## Sr<sub>4</sub>Ca (No. 166)
r2SCAN meta-GGA results
remark: metallic, and in good metals electrons carry most of the heat
minimum lattice thermal conductivity: 0.24 W/mK

## CaLa<sub>2</sub>Pt<sub>4</sub>Ge<sub>3</sub> (No. 115)
r2SCAN meta-GGA results
remark: metallic, and in good metals electrons carry most of the heat
minimum lattice thermal conductivity: 0.46 W/mK